First-principles data

formula; space group; system; method; high-energy cut-off of the phonon spectrum [meV]
WNiP; P-62m; -; r2SCAN meta-GGA; 54
chalcopyrite cadmium germanium diphosphide; -; holes; PBEsol on HSE06 bands + SOC; 48
Hf2Ga; I4/mcm; -; PBEsol + SOC; 30
rutile germanium oxide; P4₂/mnm; holes; PBEsol on HSE06 bands; 102